DFT results

crystal	symmetry	case	method	remark	result
non-crystalline SiO$_{x}$N$_{y}$ (O:N = 87:13)	-	-	r2SCAN+rVV10	a learned potential made the glass	Cahill minimum lattice thermal conductivity at 300 K 1.2 W/(m·K); Cahill-Pohl lower limit to the thermal conductivity at high T 1.4 W/(m·K); longitudinal elastic wave speed 6.78 km/s; shear wave speed 4.00 km/s
YCd2SbO6	R3	-	MGGAC	-	hole effective mass m<sub>h</sub>* harmonically averaged over directions 2.936 m_e
BiSrO<sub>3</sub>	R3	-	r2SCAN meta-GGA	-	largest linear electro-optic coefficient 4.57 pm/V; maximum electro-optic figure of merit n³r 42.1 pm/V; maximum electro-optic figure of merit n³r/ε (ε along the field) 1.89 pm/V
PrCoGe3	I4mm	-	r2SCAN meta-GGA	-	free-carrier plasma energy without interband screening 3.54 eV; lowest of the three principal unscreened plasma energies 3.45 eV; lowest plasmon energy 16.03 eV; solar-weighted absorptance of an optically thick sample 42 %; visible light transmittance of a 10 nm film 17 %; width of the hyperbolic region 0.00 eV
Ag2HfTe3	P21/m	-	r2SCAN+rVV10	-	number of 5p electrons per tellurium atom in filled states 4.5; tellurium 5p band centre (filled states only, valence band top at zero) -2.96 eV
Tl2BaCeF8	Pmmm	-	r2SCAN shifted to the HSE06 gap	-	calculated absorption threshold measured from the band-gap energy 0.18 eV; energy at which direct absorption first reaches 10 per micrometre 2.44 eV; direct-transition absorption coefficient α(589 nm) 0.00 per μm; ideal PCE at 0.5 μm absorber thickness (direct transitions only) 14.4 %
As<sub>2</sub>O<sub>5</sub> (arsenic pentoxide)	P4<sub>1</sub>2<sub>1</sub>2	missing arsenic atom (VAs), 4a (0.1, 0.1, 0)	r2SCAN with HSE06 band edges	-	(-1/0) charge transition level above the VBM 2.35 eV; (-1/0) charge transition level below the CBM 1.34 eV; (-3/-1) charge transition level above the VBM 2.86 eV; (-3/-1) charge transition level below the CBM 0.83 eV; (-5/-3) charge transition level above the VBM 3.53 eV; (-5/-3) charge transition level below the CBM 0.15 eV
Cu<sub>2</sub>Y<sub>2</sub>Te	P-6m2	-	r2SCAN meta-GGA	-	λ 0.42; Σλ_ν/λ for the three lowest phonon branches (ν = 1–3) 42 %; superconducting transition temperature 0.26 K; anisotropic T<sub>c</sub> 0.34 K; Tc (McMillan) 0.32 K; Allen–Dynes T<sub>c</sub> 0.32 K